First-principles data

We ran r2SCAN on LaRu3B2 in P6/mmm and found that its isobaric heat capacity at 300 K is 134.4 J/(mol K), its mass-specific heat capacity at 300 K is 0.289 kJ/(kg K) and its molar electronic heat capacity C_e is 3.0 J/(mol K).

When Mn (I-43m) is measured, the heat capacity is 26.2 J/(mol K) (at STP). When cubic Mn in I-43m, #217 is calculated with r2SCAN, the isobaric heat capacity at 300 K is 24.5 J/(mol K), the mass-specific heat capacity at 300 K is 0.446 kJ/(kg K) and the molar electronic heat capacity C_e is 0.6 J/(mol K).

When cubic Fe15Ir in Pm-3m, #221 is calculated with r2SCAN, the isobaric heat capacity at 300 K is 379 J/(mol K), the mass-specific heat capacity at 300 K is 0.368 kJ/(kg K) and the molar electronic heat capacity C_e is 8 J/(mol K).

When cubic Ni2HfGa in Fm-3m, #225 is calculated with r2SCAN, the isobaric heat capacity at 300 K is 99.6 J/(mol K), the mass-specific heat capacity at 300 K is 0.273 kJ/(kg K) and the molar electronic heat capacity C_e is 2.0 J/(mol K).